Computed values

| Compound | Space group | Functional | Single-particle level of the hole polaron measured from the VBM [eV] | Hole self-trapping energy [eV] |
|---|---|---|---|---|
| InAlCl₄ | P2₁/c | DFT-r2SCAN | 2.90 | 1.24 |